In2CdSe2S2 in P-42m; r2SCAN+rVV10; maximum acousto-optic figure of merit M2 for longitudinal waves 41.44 10⁻¹⁵ s³/kg; maximum Brillouin figure of merit n⁷p²/(ρv) 901 10⁻⁹ m² s/kg; dn_avg/dP 25.35 10⁻³ per GPa; largest stress-optical coefficient 48.42 per TPa
LuVGe in I4/mmm; r2SCAN meta-GGA; cell volume per atom 19.3 Å^3/atom
C6H10N4O4 in P-1; r2SCAN+rVV10; 2p-projected electron count per N site in the occupied bands 3.4; occupied N 2p band center relative to the valence band maximum -5.31 eV
MoCo2 in Cmcm; r2SCAN meta-GGA; D(E) averaged from about 0.2 eV below to about 0.2 eV above EF 1.017 states/eV per atom
Mg2SrCs3H9 in P-3m1; r2SCAN meta-GGA; absolute value of the nuclear quadrupole coupling constant of magnesium 0.675 MHz; position of the highest-frequency peak in the magnesium NQR spectrum 0.202 MHz
AgCuTi4Zr2N2 in I4/mmm; r2SCAN+D3(BJ)+SOC; D(E) averaged from about 0.4 eV below to about 0.4 eV above EF 0.711 states/eV per atom
Ca2BrClF2 in P4mm, T/K = 300; r2SCAN+rVV10; median heat-carrier speed in the least thermally conductive direction 1.6 km/s; median τ of heat-carrying phonons along the direction of lowest κ 4.4 ps
YGa2 on ZnO(000-1); r2SCAN with HSE06 band edges (remark: this method failed its lab check); n-type barrier height -0.02 eV; p-type barrier height 2.52 eV
GaInK2Te4 in C2; PET-MAD-S 1.6 (machine-learned potential); polycrystalline shear modulus in the Voigt-Reuss-Hill approximation 9.12 GPa; VRH Young's modulus 23.40 GPa; Γ-point frequency of the computational cell's topmost phonon branch 211.9 cm^-1; polycrystalline Poisson's ratio ν (Hill average) 0.283; vL (polycrystal) 2.686 km/s; aggregate shear-wave velocity VS 1.477 km/s
LaIn2Sn2 in Cmcm; r2SCAN meta-GGA; La 5d projected DOS at the Fermi level (states/eV per La atom) 0.66; La 4f projected DOS at the Fermi level (states/eV per La atom) 0.16; In 5s projected DOS at the Fermi level (states/eV per In atom) 0.17; In 5p projected DOS at the Fermi level (states/eV per In atom) 0.26; Sn 5s projected DOS at the Fermi level (states/eV per Sn atom) 0.060; Sn 5p projected DOS at the Fermi level (states/eV per Sn atom) 0.55
Ti3Se4 in C2/m, neutral Se monovacancy (VSe), Wyckoff position 4i (0.37, 0, 0.03), Se-rich limit; r2SCAN meta-GGA; E_f 3.78 eV
Mn3HgO7 in R-3; r2SCAN+U; manganese electric field gradient (EFG) asymmetry parameter 0.91